r2SCAN+rVV10 gives CsGaGeTe4 in C2, monoclinic a volume of the unit cell (14 atoms) of 535.2 Å³ and a volume per atom of 38.23 Å³.

HSE06 hybrid DFT gives Mg3Pt2Au in P4/mmm, tetragonal a volume of the unit cell of 97.09 Å³ and a number of atoms in the cell of 6.

PBEsol+D3(BJ)-ATM gives TlGaTeS in R3m, rhombohedral a volume of the unit cell (hexagonal axes) of 311.7 Å³ and a number of atoms in the cell of 12.

r2SCAN meta-GGA predicts that Li3Al2(PO4)3 in C2 has a volume of the unit cell (40 atoms) of 488.0 Å³.

r2SCAN meta-GGA gives SnBe3S3Se in Pmm2, orthorhombic a volume of the unit cell (8 atoms) of 149.0 Å³ and a volume per atom of 18.62 Å³.

r2SCAN meta-GGA predicts that LiH in Fm-3m has a volume of the unit cell (Z = 4) of 63.42 Å³.

r2SCAN meta-GGA predicts that CrSnO4 in I-4m2 has a volume of the unit cell of 145.0 Å³ and a number of atoms in the cell of 12.

PBEsol, at 300 K with vibrations, on the crystal relaxed again in that predicts that delafossite cuprous chromite has a volume of the unit cell (hexagonal axes, Z = 3) of 126.8 Å³ and a volume per atom of 10.57 Å³.

DFT (PBEsol) gives Ca2PdCuP2 in P-6m2, hexagonal a volume of the unit cell of 112.3 Å³ and a number of atoms in the cell of 6.

r2SCAN meta-GGA predicts that Zr2Cu2Ga3 in Cmcm, orthorhombic has a volume of the unit cell (Z = 4) of 457.0 Å³ and a volume per atom of 16.32 Å³.

DFT (PBEsol) gives Nb3MoC2N2 in P3m1, trigonal a volume of the unit cell of 83.76 Å³, a number of formula units Z of 1 and a volume per atom of 10.47 Å³.

r2SCAN meta-GGA gives Ga6P5As in P3m1, trigonal a volume of the unit cell (12 atoms) of 247.8 Å³.

r2SCAN+rVV10 gives TiMnAuP in P4/nmm a volume of the unit cell (80 atoms) of 1198 Å³.

DFT-LDA gives CdSnSSe in R3m, rhombohedral a volume of the unit cell (hexagonal axes, Z = 3) of 271.2 Å³ and a volume per atom of 22.60 Å³.

r2SCAN meta-GGA predicts that Be2Ge2AsP3 in C2, monoclinic has a volume of the unit cell of 288.3 Å³ and a number of formula units Z of 2.

DFT (PBEsol) gives Cu (copper) a volume of the unit cell (4 atoms) of 45.37 Å³ and a volume per atom of 11.34 Å³.

MACE-MPA-0 (machine-learned potential) gives W5Te8 in C2/m, monoclinic a volume of the unit cell of 623.4 Å³, a number of atoms in the cell of 26 and a volume per atom of 23.98 Å³.

DFT (PBE) predicts that In2Ga2SbP3 in R3m has a volume of the unit cell (hexagonal axes) of 621.8 Å³ and a number of formula units Z of 3.

AM05 predicts that HfAgCu in I4mm, tetragonal has a volume of the unit cell (6 atoms) of 97.35 Å³.

DFT (PBEsol) gives Ir16NiPt in C2/m a volume of the unit cell of 501.9 Å³, a number of formula units Z of 2 and a volume per atom of 13.94 Å³.

r2SCAN meta-GGA gives AgNaSn2Cl6 in R3, rhombohedral a volume of the unit cell (hexagonal axes, Z = 3) of 886.4 Å³.

r2SCAN meta-GGA predicts that LiCuSe in F-43m, cubic has a volume of the unit cell of 195.5 Å³ and a number of formula units Z of 4.

r2SCAN meta-GGA predicts that Hf3Ir7Si4 in C2/m has a volume of the unit cell (28 atoms) of 425.3 Å³.

DFT-LDA predicts that Cd5S3Se2 in R3m has a volume of the unit cell (hexagonal axes) of 761.6 Å³ and a number of atoms in the cell of 30.